Simulation summary

Mo2Si4TaTi in Pmm2, -3% uniaxial strain along [010]
functional: HISS
atomic volume: 14 Å³/atom

CoFr2MnS4 in Fddd
functional: r2SCAN+rVV10
theoretical energy band gap: 0.1 eV

Al3As4In in P-43m, free holes
functional: HSE06 with spin–orbit coupling
maximum power factor per unit relaxation time (PF/τ) for Seebeck magnitudes ≥ 100 μV/K at 300 K: 8.8 ×10¹⁰ W/(m K² s)
maximum power factor per unit relaxation time (PF/τ) for Seebeck magnitudes ≥ 100 μV/K at 600 K: 34 ×10¹⁰ W/(m K² s)

Mg3MoN4 in Pmn21
functional: mBJ
theoretical minimum vertical band gap: 3.852 eV